Crystal, Symmetry, Theory, Result
tetragonal Cu4GaAsO8, "I-4m2, No. 119", PET-OMat-S (machine-learned potential), volume of the conventional unit cell 324.9 Å³; number of atoms in the cell 28
rhombohedral Mg5P2Te2, "R-3m, No. 166", r²SCAN+rVV10, cell volume (hexagonal axes) 600.5 Å³; number of formula units Z 3
beta-brass (ZnCu), -, SOGGA, unit-cell volume 24.41 Å³; number of formula units Z 1
rhombohedral WMoSe4, "R3m, No. 160", r²SCAN+rVV10, cell volume (hexagonal axes) 372.2 Å³; number of atoms in the cell 18
monoclinic CuRu4Ni3, "P2/m, No. 10", PET-OMat-S (machine-learned potential), unit cell volume (Z = 1) 101.0 Å³
orthorhombic MgHg2Zn3Te6, "Pmm2, No. 25", PBEsol, cell volume V (12 atoms) 370.7 Å³
rhombohedral In2ScGaO6, "R3, No. 146", PET-OMat-S (machine-learned potential), unit cell volume (hexagonal axes) 361.7 Å³; number of formula units Z 3; volume per atom 12.06 Å³
monoclinic KVP2S7, "C2, No. 5", r²SCAN, cell volume 534.2 Å³; number of atoms in the cell 22; volume per atom 24.28 Å³
tetragonal In2GaAlSb4, "I-4, No. 82", PBEsol, unit cell volume 504.9 Å³; number of formula units Z 2
monoclinic BaGa4Se7 (BGSe), "Pc, No. 7", optB88-vdW, unit cell volume 648.5 Å³; number of formula units Z 2
Ni, I4/mmm, CHGNet 0.3.0 (machine-learned potential), cell volume V (2 atoms) 21.75 Å³; volume per atom 10.88 Å³
cubic Cs2RbIrH6, "Fm-3m, No. 225", PET-OMAD-S+D3(BJ) (machine-learned potential), unit cell volume 644.5 Å³; number of formula units Z 4
rhombohedral Na2Li2SrP2, "R-3m, No. 166", LAK, "unit-cell volume (hexagonal axes, Z = 3) 435.3 Å³; volume per atom 20.73 Å³"
MgPd5Te2, I4/mmm, PBEsol, unit cell volume (16 atoms) 306.2 Å³; volume per atom 19.14 Å³
rhombohedral PdB4, "R-3m, No. 166", MACE-MPA-0 (machine-learned potential), "unit cell volume (hexagonal axes, 15 atoms) 125.6 Å³"
trigonal Hf2SnPtS8, "P3m1, No. 156", rVV10, unit cell volume (12 atoms) 264.8 Å³
OsFeP2, P21/m, PBEsol, unit cell volume (Z = 2) 98.11 Å³
hexagonal Hf3Ru3SnAs2, "P-62m, No. 189", r²SCAN, cell volume (Z = 1) 153.0 Å³
tetragonal SnGe7, "I-42m, No. 121", r²SCAN+rVV10+SOC, unit-cell volume 383.6 Å³; number of atoms in the cell 16; volume per atom 23.97 Å³
rhombohedral HfMoS4, "R3m, No. 160", optB88-vdW, "unit-cell volume (hexagonal axes, Z = 3) 361.4 Å³; volume per atom 20.08 Å³"
tetragonal HfAg, "P4/nmm, No. 129", r²SCAN, unit-cell volume 77.24 Å³; number of atoms in the cell 4
monoclinic In4Al2NSb5, "Pm, No. 6", HSEsol, volume of the conventional unit cell (12 atoms) 339.9 Å³
NbVO4F2, P1, r²SCAN+rVV10, cell volume 101.4 Å³; number of atoms in the cell 8
monoclinic Mg5Y, "P2/m, No. 10", HSE06, cell volume V (6 atoms) 147.7 Å³; volume per atom 24.61 Å³